Calculations on AlInCu2O4 [P-3m1] with HSE06 hybrid DFT yield a volume of the unit cell (8 atoms) of 94.64 Å³.
With MACE-MPA-0+D3(BJ) (machine-learned potential), we obtain for zirconium dichloride [Fmm2] a conventional cell volume (12 atoms) of 274.9 Å³ and a volume per atom of 22.91 Å³.
Calculations on LuCd2NbO6 [P21/c] with HSE06 hybrid DFT yield a volume of the unit cell (20 atoms) of 250.8 Å³ and a volume per atom of 12.54 Å³.
With DFT (PBE), we obtain for low quartz (silica) a cell volume (9 atoms) of 120.8 Å³.
Calculations on ZnAgAu2 [P4/mmm] with MACE-MPA-0 (machine-learned potential) yield a volume of the unit cell of 68.49 Å³ and a number of formula units Z of 1.
With TM, we obtain for Sn2BaTe3 [P-3m1] a unit cell volume (6 atoms) of 209.9 Å³ and a volume per atom of 34.98 Å³.
Calculations on Cu3Co3Fe2 [P4mm] with PET-OMat-S (machine-learned potential) yield a conventional cell volume of 91.58 Å³ and a number of formula units Z of 1.
With r2SCAN meta-GGA, we obtain for Cs5PtAu3 [Cmcm] a unit-cell volume (Z = 4) of 1521 Å³.
Calculations on RbTi2OSe2 [P4/mmm] with r2SCAN meta-GGA yield a cell volume of 128.0 Å³, a number of formula units Z of 1 and a volume per atom of 21.34 Å³.
With r2SCAN meta-GGA, we obtain for CaMg3Ga2 [C2/m] a unit-cell volume (Z = 4) of 547.7 Å³.
Calculations on Zr2SrBaO6 [Fm-3m] with PW91 yield a volume of the unit cell (40 atoms) of 592.2 Å³.
Calculations on NiSrSi [P2_13] with DFT (PBEsol) yield a cell volume V (Z = 4) of 242.6 Å³ and a volume per atom of 20.22 Å³.
Calculations on Ta3SiC4 [P-43m] with PET-OMAD-S (machine-learned potential) yield a unit cell volume (Z = 1) of 103.7 Å³ and a volume per atom of 12.97 Å³.
With rVV10, we obtain for SnNbPt2Se8 [P2/m] a cell volume V (Z = 1) of 288.6 Å³.
Calculations on PtK2I4 [P4/mmm] with r²SCAN+rVV10 yield a cell volume V (Z = 1) of 283.4 Å³.
Calculations on zinc-blende GeC [F-43m] with DFT (PBEsol) yield a unit cell volume (8 atoms) of 95.14 Å³.
Calculations on InSc2S [P6_3/mmc] with r2SCAN meta-GGA yield a unit cell volume (Z = 2) of 167.6 Å³ and a volume per atom of 20.95 Å³.
Calculations on Cs4HFBr2 [P2/m] with r2SCAN meta-GGA yield a unit cell volume of 305.0 Å³ and a number of formula units Z of 1.
With r2SCAN meta-GGA, we obtain for NaCl-type cesium hydride a cell volume (8 atoms) of 260.1 Å³.
With MACE-MPA-0 (machine-learned potential), we obtain for NbTaO5 [Cm] a unit-cell volume (Z = 2) of 268.5 Å³.
Calculations on MgBaS2 [Pmmn] with r²SCAN+rVV10 yield a volume of the unit cell of 201.4 Å³ and a number of formula units Z of 2.
With r2SCAN meta-GGA, we obtain for Al2Pt2LaSc [P-3m1] a unit cell volume (6 atoms) of 121.7 Å³.
With PET-OMAD-S (machine-learned potential), we obtain for VHfLi2 [Pmmm] a unit cell volume (4 atoms) of 66.83 Å³ and a volume per atom of 16.71 Å³.
Calculations on BaCdCr2O8 [I-4m2] with PET-MAD-S 1.6 (machine-learned potential) yield a unit cell volume of 369.1 Å³ and a number of atoms in the cell of 24.